Computed values

r²SCAN+U+rVV10 predicts that VICl (No. 12) has a mh* (DOS) of 10 mₑ, a VB effective density of states at room temperature of 7.9e+20 per cm³ and a spacing between the uppermost valence band and the next one of like spin of 0.00 eV.

r²SCAN+rVV10 predicts that CdSnSCl2 (No. 63) has a mh* (DOS) of 3.7 mₑ, a VB effective density of states at room temperature of 1.8e+20 per cm³ and an E(VB) − E(VB−1) of 0.00 eV.

r²SCAN+rVV10 gives VS3 (No. 11) a mh* (DOS) of 2.2 mₑ, a VB effective density of states at room temperature of 8e+19 per cm³ and a spacing between the uppermost valence band and the next one of like spin of 0.28 eV.